Computed values

Task: estimate the HSE06+BSE result for monoclinic benzene (C6H6) (-3% biaxial strain in the (001) plane).
Answer: binding energy of the first direct exciton 2.184 eV and BSE refractive index at 589 nm 1.905

Task: estimate the HSE06+BSE result for a sheet of rhombohedral zirconium disulphide (R-3m, #166) (1 layer).
Answer: binding energy of the first direct exciton 0.630 eV and energy of the first bright exciton 1.915 eV

Task: estimate the HSE06+BSE result for monoclinic C4H4O2 (P2_1, #4).
Answer: binding energy of the first direct exciton 3.007 eV and energy of the first bright exciton 3.443 eV

Q: What does G0W0+BSE give for CsScCdCl6 (P312)?
A: The binding energy of the first direct exciton is 1.800 eV, the energy of the first bright exciton is 5.460 eV and the BSE refractive index at 589 nm is 1.662.

Task: estimate the HSE06+BSE result for tetragonal NaK2Br3 (I4/mmm, #139).
Answer: binding energy of the first direct exciton 0.872 eV, energy of the first bright exciton 4.496 eV and BSE refractive index at 589 nm 1.830